Q: What does AM05 give for Pt2Ni2GeSi3 (Pm, #6)?
A: The conventional cell volume is 109.3 Å³, the number of formula units Z is 1 and the volume per atom is 13.66 Å³.

Task: estimate the DFT-r2SCAN result for MgHfSn (P63/mmc, #194).
Answer: conventional cell volume 126.7 Å³ and number of atoms in the cell 6

Q: What does DFT-r2SCAN give for Rb3AcNp2O9 (P-3m1, #164)?
A: The conventional cell volume is 259.3 Å³ and the number of atoms in the cell is 15.

Q: What does DFT-r2SCAN give for V5InB2 (Immm)?
A: The conventional cell volume is 205.3 Å³, the number of formula units Z is 2 and the volume per atom is 12.83 Å³.

Task: estimate the rSCAN result for SnGe5Pb2 (Pmm2, #25).
Answer: conventional cell volume 231.1 Å³ and number of formula units Z 1

Q: What does Tersoff (force field) give for alpha-quartz SiO2 (P3221)?
A: The conventional cell volume (9 atoms) is 123.6 Å³ and the volume per atom is 13.74 Å³.

Q: What does DFT-HSE06 give for La3CdAlS7 (P63, #173)?
A: The conventional cell volume is 561.6 Å³ and the number of atoms in the cell is 24.

Q: What does SevenNet-0 (machine-learned potential) give for TiNiSi4 (R-3m, #166)?
A: The conventional cell volume (hexagonal axes) is 269.9 Å³, the number of atoms in the cell is 18 and the volume per atom is 14.99 Å³.